Computed values

| compound | symmetry | method | remark | magnetic moment per formula unit [μB] |
|---|---|---|---|---|
| Pd2PtCd | P4/mmm | DFT (r2SCAN) | - | 0.00 |
| NaNiMoF6 | P-31c | r2SCAN+U | the magnetic order is undecided | 5.00 |
| HfTiSnO6 | Pna21 | DFT (r2SCAN) | - | 0.00 |
| Fr2Rb2Al5F19 | P4mm | DFT (r2SCAN) | - | 0.00 |
| Au2Ti | Cmcm | mBEEF | other calculations of this phase find no net moment | 1.10 |
| NaAgPb2Cl6 | R3 | r2SCAN+rVV10 | - | 0.00 |
| AgBiP2S6 | P312 | hybrid DFT (HSE06) | - | 0.00 |
| Sr4TiTa3O12 | Cmmm | DFT (r2SCAN) | - | 0.00 |
| Rh3B | Pnma | DFT (r2SCAN) | - | 0.00 |
| TaH | I-4m2 | DFT (r2SCAN) | - | 0.00 |
| Hg2P3Cl | C2/c | hybrid DFT (HSE06) | - | 0.00 |
| Ti4WC5 | C2/m | DFT (r2SCAN) | - | 0.00 |
| ReBe2B | P-3m1 | DFT (PBEsol) | - | 0.00 |
| Eu2Zn15Ge2 | R-3m | PBE+U | - | 0.00 |
| GdAc5O8 | P3m1 | DFT (r2SCAN) | - | 0.00 |
| cubic perovskite LaMnO3 | - | vdW-DF-cx | - | 3.62 |
| Cu2ScGaO4 | C2/c | hybrid DFT (HSE06) | - | 0.00 |
| Ni6Ag2CoCu3Sn4 | Cm | hybrid DFT (HSE06) | another spin order may be lower | 2.05 |
| Ba2IrPt | P-3m1 | DFT (r2SCAN) | the magnetic order is undecided | 0.30 |
| ZrTi5N6 | C2/m | DFT (r2SCAN) | - | 0.00 |
| NbCrSi | P-62m | DFT (r2SCAN) | - | 2.20 |
| AgCu2SbTe4 | I-42m | hybrid DFT (HSE06) | - | 0.00 |
| L10 FeNi | P4/mmm | DFT-LDA | - | 3.11 |
| Dy2ZrS5 | Pnma | r2SCAN+rVV10 | 4f moments left out | 0.00 |
| Sc4Ni2In5 | P2/m | DFT (r2SCAN) | - | 0.00 |
| Li5Co2Cr3O10 | P-1 | DFT (PBE) | - | 3.0 |
| Y3Pd2 | R-3 | DFT-LDA | - | 0.00 |
| AgTe3 | Im-3m | rev-vdW-DF2 | - | 0.00 |
| Mg17CdZn18Se18S18 | P3m1 | r2SCANh | - | 0.00 |
| cristobalite-type BAsO4 | - | r2SCAN+rVV10 | - | 0.00 |
| CaCdIn4Se4S4 | F-43m | r2SCAN+rVV10 | - | 0.00 |
| SrIrRhO6 | P312 | MS-PBEl | - | 0.42 |